First-principles data

crystal & symmetry & case & method & remark & result \\
\hline
BaSc$_2$Te$_4$ & Pnma, #62 & Te-site vacancy, 4c position, (x, y, z) = (0.38, 0.25, 0.53) & DD-RSH-CAM & further charges may be stable & (2+/+) defect level above the top of the valence band 1.07 eV; (2+/+) defect level below the bottom of the conduction band 0.09 eV; (+/0) defect level above the top of the valence band 1.14 eV; (+/0) defect level below the bottom of the conduction band 0.02 eV \\
MoO3 & Pna21 & interstitial H & DFT-HSE06 & - & (+/0) defect level above the top of the valence band 3.06 eV; (+/0) defect level below the bottom of the conduction band 0.02 eV \\
Li7TaO6 & R3 & Li vacancy, site 9b at 0.02 0.73 0.56 & DFT-HSE06 & further charges may be stable & (0/-) defect level above the top of the valence band 0.81 eV; (0/-) defect level below the bottom of the conduction band 5.29 eV \\
lithium metahafnate (Li$_2$HfO$_3$) & C2/c, #15 & Hf interstitial & DFT-HSE06 & further charges may be stable & (4+/2+) defect level above the top of the valence band 4.74 eV; (4+/2+) defect level below the bottom of the conduction band 1.28 eV; (2+/0) defect level above the top of the valence band 5.32 eV; (2+/0) defect level below the bottom of the conduction band 0.70 eV; (0/-) defect level above the top of the valence band 5.78 eV; (0/-) defect level below the bottom of the conduction band 0.23 eV \\
B-type yttrium(III) oxide & - & Ca incorporated on the Y sublattice, on the 4i (0.19, 0, 0.14) site & r2SCAN with HSE06 band edges & - & (0/-) defect level above the top of the valence band 0.84 eV; (0/-) defect level below the bottom of the conduction band 4.77 eV \\
beta-AsLiSe$_2$ & - & interstitial H atom & r2SCAN with HSE06 band edges & - & (+/-) defect level above the top of the valence band 0.92 eV; (+/-) defect level below the bottom of the conduction band 0.37 eV \\
aluminium nitride (AlN) & - & Al-site vacancy neighboring C incorporated on the N sublattice & PBE0 & C_N–v_Al can rearrange into a lower defect & (2-/3-) defect level above the top of the valence band 3.54 eV \\
AgCdCuS$_4$Si & I$\bar{4}$, #82 & Cu-site vacancy & r2SCAN with HSE06 band edges & - & (0/-) defect level above the top of the valence band 0.15 eV; (0/-) defect level below the bottom of the conduction band 1.97 eV \\
BeCuGaSe$_3$ & Cm, #8 & Si incorporated on the Ga sublattice & DFT-HSE06 & further charges may be stable & (+/-) defect level above the top of the valence band 1.37 eV; (+/-) defect level below the bottom of the conduction band 0.43 eV \\
monoclinic gallia & - & In incorporated on the Ga sublattice neighboring Be incorporated on the Ga sublattice & DFT-r2SCAN & - & (+/0) defect level above the top of the valence band -0.09 eV; (0/-) defect level above the top of the valence band 0.42 eV \\
BaCl$_2$·H$_2$O & Pnma, #62 & N incorporated on the O sublattice & DFT-HSE06 & - & (+/0) defect level above the top of the valence band 2.35 eV; (+/0) defect level below the bottom of the conduction band 4.27 eV; (0/-) defect level above the top of the valence band 2.94 eV; (0/-) defect level below the bottom of the conduction band 3.67 eV \\
trilithium hexafluoroaluminate (Li$_3$AlF$_6$) & Pna2$_1$, #33 & interstitial H atom & DD-RSH-CAM & - & (+/-) defect level above the top of the valence band 10.06 eV; (+/-) defect level below the bottom of the conduction band 5.50 eV \\
Zn2Sn2AsP3 & C2 & C on As's site & DFT-HSE06 & - & (0/-) defect level above the top of the valence band 0.02 eV; (0/-) defect level below the bottom of the conduction band 1.37 eV \\
ilmenite-type calcium tin oxide & - & O-site vacancy & DD-RSH-CAM & further charges may be stable & (2+/+) defect level above the top of the valence band 3.84 eV; (2+/+) defect level below the bottom of the conduction band 2.48 eV; (+/0) defect level above the top of the valence band 4.07 eV; (+/0) defect level below the bottom of the conduction band 2.25 eV \\
gallium(III) nitride (GaN) & - & interstitial Li atom neighboring As incorporated on the N sublattice & DFT-r2SCAN & - & (2+/+) defect level above the top of the valence band -0.30 eV \\
massicot (lead monoxide) & - & Tl incorporated on the Pb sublattice & r2SCAN+rVV10 with HSE06 band edges & - & (+/0) defect level above the top of the valence band 0.84 eV; (+/0) defect level below the bottom of the conduction band 2.11 eV; (0/-) defect level above the top of the valence band 0.94 eV; (0/-) defect level below the bottom of the conduction band 2.01 eV \\